Simulation summary

Crystal  Space group  Method  Result
CrNi₆Ti  P-6m2, No. 187  r2SCAN meta-GGA  minimum Ni–Ni interatomic distance 2.44 Å; nearest-neighbour Cr–Ni distance 2.51 Å; nearest-neighbour Ti–Ni distance 2.51 Å
CuMgSe₄Zn₂  I-42m, No. 121  r2SCAN meta-GGA  nearest-neighbour Cu–Se distance 2.40 Å; nearest-neighbour Zn–Se distance 2.45 Å; nearest-neighbour Mg–Se distance 2.56 Å
AsBaS₂  C2, No. 5  r2SCAN+rVV10  nearest-neighbour As–S distance 2.22 Å; nearest-neighbour Ba–S distance 3.10 Å
NaLaNiWO6  P21/m  r2SCAN+U  nearest-neighbour W–O distance 1.81 Å; nearest-neighbour Ni–O distance 2.04 Å; nearest-neighbour La–O distance 2.37 Å; nearest-neighbour Na–O distance 2.39 Å
BaSrAl4O8  Imm2  r2SCAN meta-GGA  nearest-neighbour Al–O distance 1.75 Å; nearest-neighbour Sr–O distance 2.55 Å; nearest-neighbour Ba–O distance 2.80 Å
Cl₅HgU  Imma, No. 74  r2SCAN+rVV10  nearest-neighbour U–Cl distance 2.47 Å; nearest-neighbour Hg–Cl distance 3.51 Å
Ru₃ZnZr₈  P4/mmm, No. 123  r2SCAN meta-GGA  nearest-neighbour Zr–Ru distance 2.83 Å; nearest-neighbour Zr–Zn distance 2.93 Å
Na4MoO5  I4  r2SCAN meta-GGA  nearest-neighbour Mo–O distance 1.79 Å; nearest-neighbour Na–O distance 2.27 Å
AsLaO₃  R-3m, No. 166  r2SCAN+rVV10  nearest-neighbour As–O distance 1.79 Å; nearest-neighbour La–O distance 2.30 Å
CrDyO₄ zircon  -  r2SCAN meta-GGA  nearest-neighbour Cr–O distance 1.69 Å; nearest-neighbour Dy–O distance 2.30 Å
BaGeMg  P4/nmm, No. 129  r2SCAN meta-GGA  nearest-neighbour Mg–Ge distance 2.84 Å; nearest-neighbour Ba–Ge distance 3.47 Å
Cu₄Ga₂ScZn  R-3m, No. 166  r2SCAN meta-GGA  nearest-neighbour Cu–Zn distance 2.39 Å; nearest-neighbour Cu–Ga distance 2.44 Å; nearest-neighbour Sc–Cu distance 2.76 Å
YW3B4  Pmm2  r2SCAN meta-GGA  minimum B–B interatomic distance 1.75 Å; nearest-neighbour W–B distance 2.24 Å; nearest-neighbour Y–B distance 2.63 Å
Cu₄P₃Sr  P4/mmm, No. 123  r2SCAN meta-GGA  minimum P–P interatomic distance 2.30 Å; nearest-neighbour Cu–P distance 2.40 Å; nearest-neighbour Sr–P distance 3.10 Å
Ir₂Mg₆Pd  P-3m1, No. 164  r2SCAN meta-GGA  nearest-neighbour Mg–Pd distance 2.53 Å; nearest-neighbour Mg–Ir distance 2.65 Å
AgCl₈Mg₃  C2/m, No. 12  r2SCAN+rVV10  nearest-neighbour Mg–Cl distance 2.45 Å; nearest-neighbour Ag–Cl distance 2.49 Å
CaFe2O4-type BaHo₂O₄  -  r2SCAN meta-GGA  nearest-neighbour Ho–O distance 2.23 Å; nearest-neighbour Ba–O distance 2.70 Å
Ag₄Mg₃  I4/mmm, No. 139  r2SCAN meta-GGA  nearest-neighbour Mg–Ag distance 2.83 Å
BNbPd  Cmcm, No. 63  r2SCAN meta-GGA  minimum B–B interatomic distance 1.78 Å; nearest-neighbour Pd–B distance 2.38 Å; nearest-neighbour Nb–B distance 2.41 Å
Cl₂ILi₆N  C2/m, No. 12  r2SCAN meta-GGA  nearest-neighbour Li–N distance 1.92 Å; nearest-neighbour Li–Cl distance 2.40 Å; nearest-neighbour Li–I distance 2.79 Å
Ag₂HfPd₅  I4/mmm, No. 139  r2SCAN meta-GGA  nearest-neighbour Hf–Pd distance 2.77 Å; minimum Pd–Pd interatomic distance 2.77 Å; nearest-neighbour Pd–Ag distance 2.82 Å
CeCo2As2  I4/mmm  r2SCAN meta-GGA  nearest-neighbour Co–As distance 2.33 Å; nearest-neighbour Ce–As distance 3.18 Å
MgMn₂Rh₃  P4/mmm, No. 123  r2SCAN meta-GGA  nearest-neighbour Mn–Rh distance 2.61 Å; nearest-neighbour Mg–Rh distance 2.68 Å
Mn₃TiV₂  P4/mmm, No. 123  r2SCAN meta-GGA  nearest-neighbour V–Mn distance 2.53 Å; nearest-neighbour Ti–Mn distance 2.64 Å